First-principles data

LiI in Fm-3m was studied in DFT-PBEsol, where its cell volume equals 205.6 Å³ and its number of formula units Z equals 4.